We ran strained cells' stresses (r²SCAN) on β-Zr2N2S and found that its longitudinal elastic constant supplied to AMSET is 274 GPa.

When CdZn2O3 in Cc is calculated with strained cells' stresses (r²SCAN), the longitudinal elastic constant supplied to AMSET is 174 GPa.

We ran strained cells' stresses (r²SCAN) on Cd5TeS4 in I-4 (temperature: 600, bands: hse06, carriers: electrons, doping: 19) and found that its longitudinal elastic constant supplied to AMSET is 77 GPa.